Within HSE, AgIrTeO₆ in P3̄1c is found to have a computed Eg^dir of 0.96 eV. YSc₃Ni₈ in P3m1 was studied in r²SCAN (remark: metallic, and in good metals electrons carry most of the heat), where its B/G equals 2.61, its compressional wave velocity equals 5.64 km/s, its vt equals 2.84 km/s, its Debye sound velocity vD equals 3.19 km/s, its Debye temperature equals 395 K and its theoretical minimum κL equals 1.1 W/mK. Within r²SCAN+rVV10 and r²SCAN, Hg₂AsCl₂ in C2/m is found to have a frequency of the strongest IR mode of 84 1/cm, a band strength A of the most intense IR absorption of 100 km/mol, a ΣI_IR of 684 km/mol and a highest LO frequency of the IR-active modes of 288 1/cm. Hf₂AuC in P6₃/mmc was studied in r²SCAN, where its unscreened plasma frequency equals 3.98 eV, its √⟨v_F²⟩ equals 3.65 ×10⁵ m/s, its ρλ equals 12.2 ×10⁻¹⁶ Ω m², its minimum plasma energy ħω_p equals 3.50 eV, its ωp,max equals 4.20 eV and its resistivity–mean free path product along the best axis equals 11.1 ×10⁻¹⁶ Ω m². Within r²SCAN, Y₃PdSi₂ in Pnma is found to have an E_above_hull of 6 meV per atom, an atomisation energy per atom of 5.20 eV atom⁻¹ and a volumetric mass density of 5.18 g/cm³. Nb₂MoCo in P4/mmm (+3.6% uniaxial strain parallel to [001]) was studied in SevenNet-l3i5 (machine-learned potential), where its E_strain equals 4.088 meV per atom and its uniaxial stress (tension positive) equals 2.171 GPa. PdPtAuAl in P4mm was studied in r²SCAN, where its Bader partial charge averaged over Pd sites equals -0.86 e, its Bader partial charge averaged over Pt sites equals -1.20 e, its Bader partial charge averaged over Au sites equals -0.10 e and its Bader partial charge averaged over Al sites equals 2.15 e. Electron transport in Bi₄In₂S₉ in P3̄c1 was studied in r²SCAN+SOC (remark: The undoped crystal's own electrons and holes change the coefficient by 10 μV/K or more up to 10¹⁹ per cm³ at 900 K, and the second set's often at heavier doping and lower temperature too. Those values hang on the gap, and on giving electrons and holes the same relaxation time. r2SCAN usually makes a gap too narrow. HSE06 gives these bands a gap of 0.86 eV), where its thermopower at 600 K for a doping level of 1e+18 cm⁻³ equals -473 μV K⁻¹, its thermopower at 600 K for a doping level of 1e+19 cm⁻³ equals -285 μV K⁻¹, its thermopower at 600 K for a doping level of 1e+20 cm⁻³ equals -131 μV K⁻¹ and its thermopower at 600 K for a doping level of 1e+21 cm⁻³ equals -61 μV K⁻¹.